First-principles data

Task: estimate the r2SCAN+rVV10 result for La4SnBi2Te in #119.
Answer: E above hull 12 meV atom⁻¹, cohesive energy 4.86 eV atom⁻¹, electronic DOS g(EF) 0.16 per eV per atom, bare Sommerfeld coefficient 2.96 mJ/(mol K²), volumetric mass density 7.13 g/cm3 and formation energy per atom including spin-orbit coupling -1.361 eV atom⁻¹

Task: estimate the r2SCAN+DMFT at 600 K with a fixed double counting result for V3Mn5NiGa3 in #119 (double counting: fixed, bands: r2scan, kelvin: 600).
Answer: spectral weight on magnetic ions normalised to the total at the poorer edge of the DMFT energy gap, assigned 0 if there is no gap or a broad band sets it 0.00 % and electronic heat capacity coefficient by DMFT 66 mJ/(mol K²)

Q: What does r2SCAN+U give for Cr3BO6 in #62?
A: The S_vib at 50 K is 2 J/(mol K), the S_vib at 100 K is 15 J/(mol K), the S_vib at 200 K is 64 J/(mol K), the S_vib at 298 K is 118 J/(mol K), the S_vib at 600 K is 252 J/(mol K) and the S_vib at 1000 K is 369 J/(mol K).

Q: What does PBEsol+DMFT give for Ru2CoNi2Al3 in #160 (uniaxial strain ∥ [1-100]: +2%)?
A: The Sommerfeld parameter γ is 94.32 mJ/(mol K²).